Simulation summary

According to r2SCAN, Co6 V1 W1 in P-6m2 has a spectral reflectance R(λ) at 450 nm of 68 %, a spectral reflectance R(λ) at 550 nm of 69 %, a spectral reflectance R(λ) at 633 nm of 67 % and a spectral reflectance R(λ) at 650 nm of 67 %.
According to r2SCAN, MgGeN2 (magnesium germanium nitride) in I-42d (temperature: 300) has a phonon thermal conductivity κph in the direction where it is highest, from the Boltzmann equation with r2SCAN at room temperature of 70.88 W m⁻¹ K⁻¹, an average LTC at room temperature excluding isotope scattering, from r2SCAN Boltzmann transport calculations of 75.29 W m⁻¹ K⁻¹, a τ_4ph⁻¹/τ_tot⁻¹ for heat-carrying modes (r2SCAN-BTE, T = 300 K) of 1.8 %, a phonon mean free path at which the normalized cumulative κL reaches 0.5 (BTE with r2SCAN, T = 300 K) of 188.3 nm, a phononic thermal conductivity κph parallel to the crystallographic a axis at room temperature from the BTE at the r2SCAN level of 65.55 W m⁻¹ K⁻¹ and a lattice contribution to the thermal conductivity along b at room temperature (Boltzmann transport, r2SCAN meta-GGA) of 65.55 W m⁻¹ K⁻¹.